{"formula": "KLi2SbSeS3", "sg": "Cm", "xc": "r2SCAN meta-GGA", "average distance from Se to its 3 nearest neighbors [Å]": 2.600, "average distance from S to its 3 nearest neighbors [Å]": 2.478}